WTiO₄ in I4₁md, +2.4% equibiaxial strain in (001) by PBEsol+DMFT => electronic specific heat coefficient 9.642 mJ/(mol K²)
Pr₂Co₆Al₁₉ in C2/m by r²SCAN => energy above the hull (EAH) 0.0 meV per atom, DOS at E_F 0.26 per eV per atom, band-structure Sommerfeld coefficient γ_band 16.2 mJ/(mol K²), crystallographic density D_x 4.56 g/cc
lanthanum oxyorthosilicate (La₂SiO₅) in C2/c by r²SCAN => Cv (T = 50 K) 30.4 J/(mol K), Cv (T = 100 K) 72.0 J/(mol K), Cv (T = 200 K) 123.2 J/(mol K), Cv (T = 298 K) 150.4 J/(mol K), Cv (T = 600 K) 182.4 J/(mol K), Cv (T = 1000 K) 192.8 J/(mol K)
RhFe₃ in Pmmn by PBEsol+DMFT => electronic specific heat coefficient 27.204 mJ/(mol K²)
TiGe in P6₃/mmc by PBEsol+DMFT => electronic specific heat coefficient 1.372 mJ/(mol K²)
YZr₂Zn₂ in Cmcm by r²SCAN => energy above the hull (EAH) 48 meV per atom, atomization energy per atom 3.92 eV/atom, DOS at E_F 0.69 per eV per atom, band-structure Sommerfeld coefficient γ_band 8.20 mJ/(mol K²), crystallographic density D_x 6.40 g/cc
L12 Ni3Co in Pm-3m, +1.6% biaxial strain in the (001) plane by PBEsol+DMFT => electronic specific heat coefficient 110.80 mJ/(mol K²)
GaAl₅P₃Sb₃ in Pmm2 by r²SCAN => lowest zone-center optical phonon frequency (negative if imaginary) 57.08 1/cm, mean linear expansion coefficient α at room temperature 4.104 ×10⁻⁶ K⁻¹, mode-averaged Grüneisen parameter at room temperature 0.576, heat capacity at constant pressure (300 K) 263.6 J/(mol K), absolute entropy at 298.15 K 330.6 J/(mol K)
ullmannite-type IrSbSe in P2₁3 by r²SCAN => S_vib(50 K) 7.2 J/(mol K), S_vib(100 K) 29.1 J/(mol K), S_vib(200 K) 68.7 J/(mol K), S_vib(298 K) 95.7 J/(mol K), S_vib(600 K) 146.4 J/(mol K), S_vib(1000 K) 184.2 J/(mol K)
W₃VN₄ in P3m1 by PBEsol+DMFT => electronic specific heat coefficient 18.248 mJ/(mol K²)
alpha-NaVO3 in C2/c by r²SCAN => Cv (T = 50 K) 19.0 J/(mol K), Cv (T = 100 K) 47.0 J/(mol K), Cv (T = 200 K) 78.5 J/(mol K), Cv (T = 298 K) 94.0 J/(mol K), Cv (T = 600 K) 113.5 J/(mol K), Cv (T = 1000 K) 120.0 J/(mol K); vs measured: heat capacity 97.35 J/(mol K) (296.36 K)
bismuth scandate (BiScO₃) in Pnma by r²SCAN => S_vib(50 K) 12.5 J/(mol K), S_vib(100 K) 35.0 J/(mol K), S_vib(200 K) 81.5 J/(mol K), S_vib(298 K) 120.0 J/(mol K), S_vib(600 K) 198.5 J/(mol K), S_vib(1000 K) 260.0 J/(mol K)
TiCrSi in P4/nmm by r²SCAN => energy above the hull (EAH) 27 meV per atom, atomization energy per atom 4.80 eV/atom, DOS at E_F 0.56 per eV per atom, band-structure Sommerfeld coefficient γ_band 3.99 mJ/(mol K²), crystallographic density D_x 4.91 g/cc
non-crystalline In₀.₄₇Ga₀.₃₇Zn₀.₁₆O₁.₄₂ by r2SCAN+rVV10 (remark: a learned potential made the glass) => phonon contribution to the entropy at room temperature 2.60 k_B per atom, zero-point energy 63.6 meV per atom
VPt₂Al₃ in C2/m by PET-OMat, harmonic, on a structure that the potential relaxed and DFT didn't => edge ratio ν_high/ν_low of the lowest-lying vibrational band gap predicted by an ML potential (1 for a gapless spectrum) 1.1, zero-point energy from a machine-learned potential 37.6 meV per atom, vibrational entropy at 298 K by a learned potential 183.0 J/(mol K)
Co₂NiSi₃P₆ in C2, at 8 gigapascals by PBEsol+DMFT => electronic specific heat coefficient 19.67 mJ/(mol K²)
Na3CaFe2(PO4)3 in C2/c by harmonic phonons (r2SCAN+U, with PBEsol+U's Born charges) => ratio of upper to lower edge of the lowest phonon band gap (r2SCAN+U, 1 if no gap) 1.11, r2SCAN+U ZPE 78.2 meV per atom, vibrational contribution to the entropy at T = 298 K from r2SCAN with a Hubbard U correction 426 J/(mol K), vibrational heat capacity C_v at 298 K from r2SCAN+U harmonic phonons 374 J/(mol K)
cadmium oxide (CdO) in P6₃/mmc by r²SCAN => lowest zone-center optical phonon frequency (negative if imaginary) 95.61 1/cm, mean linear expansion coefficient α at room temperature 7.884 ×10⁻⁶ K⁻¹, mode-averaged Grüneisen parameter at room temperature 1.228, heat capacity at constant pressure (300 K) 43.66 J/(mol K), absolute entropy at 298.15 K 55.18 J/(mol K); vs measured: CdO (Fm-3m): linear thermal expansion coefficient 13.2 10⁻⁶/K (293 K), heat capacity 43.43 J/(mol K); CdO (monteponite, Fm-3m): standard entropy 54.8 J/(mol K) (298.15 K)
non-crystalline Ge₁₆In₁₂Se₇₂ by r2SCAN+rVV10 (remark: a learned potential made the glass) => phonon contribution to the entropy at room temperature 4.97 k_B per atom, zero-point energy 26.4 meV per atom
Sc₂RuAuC in P4/mmm by r²SCAN => energy above the hull (EAH) 39 meV per atom, atomization energy per atom 5.73 eV/atom, DOS at E_F 0.58 per eV per atom, band-structure Sommerfeld coefficient γ_band 6.85 mJ/(mol K²), crystallographic density D_x 8.32 g/cc, formation energy per atom including spin-orbit coupling -0.661 eV/atom
ordered KSb₀.₅As₀.₅ in Amm2 by r2SCAN+rVV10 => energy above the hull (EAH) 51 meV per atom, atomization energy per atom 2.45 eV/atom, DOS at E_F 0.25 per eV per atom, band-structure Sommerfeld coefficient γ_band 1.16 mJ/(mol K²), crystallographic density D_x 3.37 g/cc, formation energy per atom including spin-orbit coupling -0.530 eV/atom
Ba₂RhIr₃O₁₂ in C2 by r²SCAN => energy above the hull (EAH) 60 meV per atom, atomization energy per atom 4.98 eV/atom, DOS at E_F 0.49 per eV per atom, band-structure Sommerfeld coefficient γ_band 20.9 mJ/(mol K²), crystallographic density D_x 7.71 g/cc, formation energy per atom including spin-orbit coupling -1.395 eV/atom
In₂TeS₄ in I4/m by r2SCAN, harmonic, at constant volume => harmonic heat capacity at 298 K by r2SCAN 161.7 J/(mol K)
PrZr₃F₁₅ in R3m by r²SCAN => Cv (T = 50 K) 86 J/(mol K), Cv (T = 100 K) 205 J/(mol K), Cv (T = 200 K) 342 J/(mol K), Cv (T = 298 K) 399 J/(mol K), Cv (T = 600 K) 452 J/(mol K), Cv (T = 1000 K) 466 J/(mol K)